Simulation summary

formula & space group & system & functional & remark & result \\
\hline
ThRuHg & Cmcm & - & DFT-r2SCAN & - & plasma energy 3.47 eV; v$_F$,rms 4.77 ×10⁵ m/s; product of electrical resistivity ρ and carrier mean free path λ 21.0 ×10⁻¹⁶ Ω m²; ω$_p$,min 2.50 eV; maximum Drude plasma frequency 4.04 eV; ρ$_{0λ}$ along the best axis 16.6 ×10⁻¹⁶ Ω m² \\
Ti$_2$RhCu & P4/mmm, No. 123 & - & DFT-r2SCAN & - & wavelength of the reflectance dip 490 nm; reflectivity at the dip 39 % \\
Y$_2$RhCu$_3$Ge$_4$ & P-4m2, No. 115 & - & DFT-r2SCAN & - & spectral extent of optical hyperbolicity 0.00 eV; average interband ε₂ between 800 and 2500 nm 34 \\
Mg$_9$Si$_5$ & P6$_3$/m, No. 176 & - & DFT-r2SCAN & - & shear modulus μ 43 GPa; Young's modulus 104 GPa \\
CuAlSnS$_4$ & Imma, No. 74 & - & DFT-HSE06 & - & calculated band gap 1.45 eV \\
BiScOS$_2$ & P4/nmm, No. 129 & - & DFT-PBEsol & - & calculated band gap 0.00 eV \\
Ag$_4$BiF$_7$ & C2/m, No. 12 & - & r2SCAN+rVV10 & - & ρ 7.04 g/cm³ \\
Ac$_2$Ge$_3$O$_9$ & I23, No. 197 & - & DFT-r2SCAN & - & net magnetization 0.00 μB/atom \\
Be$_2$Zn$_2$STe$_3$ & Pmm2, No. 25 & - & DFT-PBEsol & - & wavenumber of the lowest-lying optical phonon at the Brillouin zone centre (negative if imaginary) 50.24 cm⁻¹; mean high-frequency relative permittivity 7.811; isotropically averaged refractive index n(λ → ∞) 2.795 \\
Y$_6$SiS$_5$ & C2/m, No. 12 & - & PET-OMat-S (machine-learned potential) & - & bulk modulus 84 GPa \\
NaAg$_2$AlF$_6$(001) surface & P2$_1$/c, No. 14 & slab: large & the study of adsorption in HSE06+D4 (starting from r2SCAN+rVV10's structures) & - & ΔE$_{ads}$(CO) at the HSE06-D4 level -0.72 eV \\
Sn2SeS & Pmc21 & - & r2SCAN+rVV10 and r2SCAN & - & mean energy of the longitudinal polar phonons 25 meV \\
NaCa2SbO & P4/mmm & - & DFT-HSE06 & - & calculated smallest direct gap 1.35 eV; calculated E$_g$^SOC 1.17 eV; calculated direct gap E$_g$,dir with spin-orbit coupling included 1.17 eV \\
Ga$_2$GeS & I-42d, No. 122 & - & HSE06 + SOC & - & thermopower S (undoped, T = 900 K) -646 μV/K \\
Cr$_3$GeN & P-42$_1$m, No. 113 & j: 0.35, double counting: fixed, kelvin: 600 & PBEsol+DMFT at 600 K with J = 0.35 eV and a fixed double counting & - & spectral weight on magnetic ions normalised to the total at the poorer edge of the DMFT energy gap, assigned 0 if there is no gap or a broad band sets it 0.00 % \\
ordered Cd$_{0.6}$Hg$_{0.4}$S & Imm2, No. 44 & - & DFT-HSE06 & - & calculated lowest direct band-gap energy E$_{dir}$ 1.304 eV \\
Y$_3$Cu$_2$Ge$_4$ & C2/m, No. 12 & - & DFT-r2SCAN & metallic, and in good metals electrons carry most of the heat & electron thermal conductivity k$_e$ at 300 K (WF law) 16 W/m-K; bulk/shear modulus ratio 1.58; v$_l$ 5.20 km/s; shear sound velocity 3.05 km/s; average sound speed v$_{avg}$ 3.38 km/s; characteristic Debye temperature Θ 373 K; theoretical minimum κ$_L$ 0.86 W/m-K \\
zincospiroffite (Zn$_2$Te$_3$O$_8$) & - & oxygen-site carbon (CO), 8f site at (0.24, 0.52, 0.46), most favorable growth conditions for the defect & r2SCAN with HSE06 band edges & further charges may be stable & E$_{form}$ at the VBM (q = -2) 10.99 eV \\
C10H14CuN2O6Se & P-1 & - & r2SCAN+rVV10 & - & net magnetization 0.00 μB/atom \\
BaBiSe$_3$ & C2/m, No. 12 & - & r2SCAN+rVV10 & - & abs(C$_Q$) for Bi 358 MHz; highest pure quadrupole resonance frequency of bismuth 59.6 MHz \\
GdHCl$_2$ & P6$_3$/mmc, No. 194 & - & r2SCAN+rVV10 & - & energy offset ΔE to the next same-spin valence band 0.17 eV \\
V3Ni4Si4 & Immm & - & r2SCAN + SOC & - & Ni orbital moment for magnetization along the b axis 0.006 Bohr magnetons \\
Rb$_3$Cu$_2$PdBr$_9$ & P-3m1, No. 164 & - & DFT-HSE06 & - & calculated band gap 0.00 eV \\
Rb$_2$Co$_2$O$_3$ & Pnma, No. 62 & - & r2SCAN+U & - & CBM effective mass 0.82 mₑ \\
amorphous Si$_{43}$Se$_{57}$ (at.%) & - & - & r2SCAN with HSE06's shift & a learned potential made the glass & refractive index at a wavelength of 1550 nm 2.308 \\
MgV$_2$O$_6$ & Amm2, No. 38 & - & DFT-r2SCAN & - & second-order elastic constant C$_{44}$ 8.9 GPa; second-order elastic constant C$_{55}$ 5.8 GPa; second-order elastic constant C$_{66}$ 21.4 GPa \\
amorphous Zn67Ge28Al5 oxide & - & - & r2SCAN+rVV10 & a learned potential made the glass; this method failed its lab check; its conductivities tend to be low & vibrational thermal conductivity at 600 K in the Allen–Feldman model 0.814 W/m-K \\
RbGeCl3 & P21/m & - & r2SCAN+rVV10 & - & hydrostatic pressure coefficient of the energy gap -75.1 meV/GPa; calculated slope of E$_g$ versus the natural logarithm of volume 1.06 eV; calculated change in the smallest direct energy gap per unit volumetric strain 1.04 eV; modulus of hydrostatic compression 14.1 GPa \\
CoIrGe$_2$ & Pmn2$_1$, No. 31 & under uniaxial strain of +2% in the [010] direction & DFT-r2SCAN & - & cell volume per atom 14.4 Å^3/atom \\
forsterite (Mg$_2$SiO$_4$) & - & - & DFT-r2SCAN & - & relative change in cell parameter a (%) for a relative volume change of 1% 0.43; percentage b-axis strain at 1% volumetric strain 0.34; percent change in lattice parameter c per 1% change in volume 0.22 \\
Sr$_6$Fe(CN$_2$)$_2$N$_3$ & P2$_1$2$_1$2, No. 18 & - & DFT-r2SCAN & - & relative change in cell parameter a (%) for a relative volume change of 1% 0.25; percentage b-axis strain at 1% volumetric strain 0.36; percent change in lattice parameter c per 1% change in volume 0.40 \\
ZnIn8Bi2 & Immm & - & DFT-r2SCAN & - & shear modulus μ 8.6 GPa; Young's modulus 24.0 GPa; transverse contraction ratio 0.40; ρ 7.71 g/cm³; modulus of hydrostatic compression 38.7 GPa; universal anisotropy index A^U 0.25 \\